Computed values

r²SCAN predicts that Sr2Zn4Ge3Bi [P-4m2] has a states at Fermi level with spin-orbit coupling of 0.17 per eV per atom.

r²SCAN predicts that NiPdZnGa [P4mm] has a formation energy of -0.44 eV/atom.

r²SCAN predicts that Si(SeO₃)₂ [P2₁/c] (at T = 300 K) has a median speed (heat carriers along the best direction) of 2.6 km/s and a median lifetime (heat carriers along the best direction) of 15 ps.

r2SCAN+rVV10 predicts that amorphous Se₀.₄₉Te₀.₄₅Ge₀.₀₆ (remark: a learned potential made the glass) has a density of 5.04 g/cm³.

HSE gives LaPtP [P6̄m2] an elastic constant C13 of 67.59 GPa, an elastic constant C33 of 170.9 GPa, an elastic constant C44 of 50.61 GPa, a Poisson's ratio (Hill average) of 0.302, a longitudinal speed of sound in a polycrystal of 4.546 km/s and a transverse speed of sound in a polycrystal of 2.422 km/s.

HSE gives diffusion of interstitial chlorine in zinc blende ZnTe [F4̄3m] (charge state +1) (remark: The final single points moved r2SCAN's barrier by -0.15 eV, so it depends on the k-points, or on which electronic state a run finds) a migration barrier (in all three dimensions) of 0.56 eV.

HSE06 + spin-orbit coupling predicts that electron carriers in Ba₃Zn₂As₄ [C2/m] has a Seebeck coefficient at 300 K (doping 1e+18 per cm³) of -5 μV/K, a Seebeck coefficient at 300 K (doping 1e+19 per cm³) of -17 μV/K and a Seebeck coefficient at 300 K (doping 1e+20 per cm³) of -73 μV/K.

r2SCAN+rVV10 gives TlErTe₂ [R3̄m] (at T = 300 K) a frequency below which heat is carried in 100 nm grains (50%) of 33 cm-1 and a frequency below which heat is carried in 100 nm grains (90%) of 114 cm-1.

r²SCAN predicts that Hf₂SiN₄ [P4̄m2] has a magnetic moment of 0.00 μB/atom.

HSE gives interstitial aluminum in CuAu-I InAlAs₂ (remark: further charges may be stable) a transition level above valence band (+3/+2) of 0.75 eV, a transition level below conduction band (+3/+2) of 0.78 eV, a transition level above valence band (+1/0) of 1.53 eV and a transition level below conduction band (+1/0) of 0.00 eV.

r2SCAN+U gives CuCoIrO₆ [P1̄] a computed band gap of 0.00 eV.

r2SCAN+U predicts that FeTi₂O₂(PO₄)₂ [P2₁/c] has a vibrational free energy (50 K) of 88 meV/atom, a vibrational free energy (100 K) of 87 meV/atom, a vibrational free energy (200 K) of 80 meV/atom, a vibrational free energy (298 K) of 67 meV/atom, a vibrational free energy (600 K) of -6 meV/atom and a vibrational free energy (1000 K) of -154 meV/atom.

SCAN+rVV10 predicts that LuIn17As18 [R3m] has a computed gap between filled and empty levels of 0.135 eV.

r2SCAN+U shifted to the HSE06 gap predicts that Co₂P₃O₁₀ [P2₁/m] has a computed onset above band gap of 0.00 eV, an onset of direct absorption at 10 per μm of 0.80 eV, a direct absorption at 589 nm of 4.9 per μm and an efficiency of an ideal solar cell 0.5 μm thick by direct absorption of 25.7 %.

r²SCAN gives VPd₁₂Ag₃ [P4/mmm] a formation energy of -0.10 eV/atom.

MACE-MPA-0 (machine-learned potential) predicts that Ti₆MoCo₅ [Cmmm] (remark: without LO-TO splitting) has a highest zone-center phonon of 327 cm-1.

DD-RSH-CAM gives a vanadium-on-tellurium antisite in BaV₂TeO₈ [P2₁/c] a transition level below conduction band (+1/0) of 4.36 eV, a transition level above valence band (0/-1) of 2.69 eV and a transition level below conduction band (0/-1) of 2.56 eV.

r²SCAN predicts that PtSb [P2₁/m] has a plasma frequency of 7.10 eV, a rms Fermi velocity of 9.39 ×10⁵ m/s, a resistivity times mean free path of 9.92 ×10⁻¹⁶ Ω m², a lowest plasma frequency of 6.16 eV, a highest plasma frequency of 8.10 eV and a resistivity times mean free path along best axis of 7.83 ×10⁻¹⁶ Ω m².

r2SCAN+U shifted to the HSE06 gap gives gillespite-type CaCrSi₄O₁₀ a refractive index at 589 nm (across c) of 1.62 and a refractive index at 589 nm (along c) of 1.63.

HSE gives Na₂Li₂NiTeO₆ [C2] a sizes of the largest moments within atomic spheres (Ni) of 1.71 μB.

HSE06 + spin-orbit coupling gives hole carriers in Ba₄SrAu₂O₈ [I4/mmm] a Seebeck coefficient at 300 K (doping 1e+18 per cm³) of 629 μV/K, a Seebeck coefficient at 300 K (doping 1e+19 per cm³) of 432 μV/K, a Seebeck coefficient at 300 K (doping 1e+20 per cm³) of 241 μV/K and a Seebeck coefficient at 300 K (doping 1e+21 per cm³) of 98 μV/K.

HSE gives CaCoGe [P4/nmm] (pressurized to 6 GPa) a density of states within about 0.2 eV of the Fermi level of 0.341 states/eV per atom, a shear modulus (Hill average) of 59.24 GPa, a Young's modulus (Hill average) of 148.4 GPa, an elastic constant C11 of 213.2 GPa, an elastic constant C12 of 55.86 GPa and an elastic constant C13 of 62.12 GPa.

r2SCAN+rVV10 predicts that TaO₂(100) covered by VN(100) has a shortest distance across of 1.93 Å and a contact potential of -0.54 eV.

r²SCAN gives SrPd₁₂B₆ [R3̄m] a field gradient Vzz (Sr) of -2.21 ×10²¹ V/m², a field gradient's asymmetry (Sr) of 0.00, a quadrupole coupling size (Sr) of 16.3 MHz, a highest NQR line (Sr) of 2.71 MHz, a field gradient Vzz (B) of 0.69 ×10²¹ V/m² and a field gradient's asymmetry (B) of 0.30.

r²SCAN predicts that crystalline WZrC2 on amorphous HfO2 with 2 O/nm² between them (remark: a learned potential made the glass) has a work function of the parted electrode of 5.058 eV and a unrelaxed work of separation of 3.540 J/m².

r²SCAN gives Ba₂MgZn₃Ge₄ [P4̄m2] (remark: metallic, and in good metals electrons carry most of the heat) a bulk over shear modulus of 1.45, a longitudinal sound speed of 4.35 km/s, a transverse sound speed of 2.60 km/s, a mean sound speed of 2.88 km/s, a Debye temperature of 305 K and a minimum lattice thermal conductivity of 0.67 W/(m K).

r²SCAN predicts that ScRuIrAl [F-43m] has an interband ε2 (3 eV) of 8.9 and an interband ε2 (5 eV) of 16.

r2SCAN+rVV10 shifted to the HSE06 gap predicts that CuAl₂Se₃I [Cm] has a refractive index at long wavelengths of 2.38, an electronic permittivity of 5.66, a refractive index at 589 nm of 2.51, a birefringence at long wavelengths of 0.065, a birefringence at 589 nm of 0.075 and an onset of direct absorption at 1 per μm of 2.84 eV.

r2SCAN+rVV10 gives orthorhombic TNSe a permittivity at 633 nm (ε1) of 7.9 and a permittivity at 633 nm (ε2) of 14.

r²SCAN predicts that scandium trialuminide [P6₃/mmc] has an interband ε2 (3 eV) of 23 and an interband ε2 (5 eV) of 11.

r2SCAN+rVV10 gives I41md TaAs(001) on Fm-3m LaSe(100) a shortest distance across of 2.58 Å.

r²SCAN gives LiAgTcF₆ [P3̄1c] a volume of 13.8 Å³/atom.